Simulation summary

We ran HSEsol on Cs2AuCl4 (Cmmm) and found that its magnetic moment is 0.00 μB per atom.
When AlB2-type TiB2 (P6/mmm) is calculated with DFT (LDA), the density of states within about 0.4 eV of the Fermi energy is 0.124 states/eV per atom.
We ran DD-r2SCANH with spin-orbit coupling on Rb2Cd2O3 (P21/c) and found that its energy by which the lowest direct gap exceeds the band gap with the DD-r2SCANH functional is 0.00 eV.
We ran DFT-r2SCAN on TaVW2B6 (Amm2) and found that its bulk modulus K is 328 GPa.
We ran DFT-PBEsol on antifluorite disodium selenide (Fm-3m) and found that its density is 2.664 g cm⁻³, its nearest-neighbor distance averaged over all atoms is 2.935 Å, its unit-cell edge length a is 6.779 Å and its mean Se-site bond distance (CN = 8) is 2.935 Å. Experiment gives it a density of 2.625 g/cm³ (283 K) and a = 6.81 Å (fluorite, X-ray diffraction).
We ran DFT (LDA) on TiSiO4 (titanium orthosilicate) (F-43m) (remark: doubtful) and found that its reciprocal of the direction-averaged inverse hole effective mass is 1.609 mₑ.
When Tl2CuVCl6 (P-3m1) is calculated with r2SCAN+U+rVV10, the density is 5.18 g cm⁻³ and the ΔE vs. competing phases is 3 meV atom⁻¹.
We ran PET-OMat-S (machine-learned potential) on layered α-lithium metaaluminate (-4.5% uniaxial strain along [0001], other dimensions held) (remark: without LO-TO splitting) and found that its highest Γ-point phonon frequency is 719 1/cm.
We ran DFT-r2SCAN on Sc2Nb3Si4 (Pnma) and found that its density is 5.28 g cm⁻³, its ΔE vs. competing phases is -81 meV atom⁻¹, its crystal binding energy relative to isolated atoms is 5.98 eV/atom and its density of states at the Fermi level is 0.33 per eV per atom.
We ran DFT-HSE06 on K3NaCu2As2 (Pmm2) and found that its calculated direct band gap is 1.19 eV.
When Al2O3: α-Al2O3 with 1 C, 2 O and 2 H added, and 1 Al removed, in charge state −1, structure 4f4a2e is calculated with PBEsol, the energy relative to the starting structure is -2.74 eV.
When LiMnFeO3 (C222_1) is calculated with DFT-HSE06, the enthalpy of formation is -1.93 eV/atom.